Computed values

crystal; symmetry; system; method; maximum first-shell bond length around titanium [Å]; lattice strain perpendicular to the (010) planes [%]
ferroelectric perovskite CdTiO3; Pna21, no. 33; -0.75% biaxial strain in the (010) plane; DFT (PBEsol); 2.026; 0.629